| compound | method | remark | Cahill-Pohl minimum thermal conductivity at 300 K [W/(m K)] | Cahill-Pohl minimum thermal conductivity at high temperature [W/(m K)] | longitudinal speed of sound [km/s] | transverse speed of sound [km/s] |
|---|---|---|---|---|---|---|
| amorphous Al59Sr29Hf12 oxide | r²SCAN+rVV10 | a learned potential made the glass | 1.0 | 1.1 | 5.58 | 3.01 |
| amorphous Si39Hf36Al25 oxide | r²SCAN+rVV10 | a learned potential made the glass | 0.94 | 1.0 | 4.91 | 2.75 |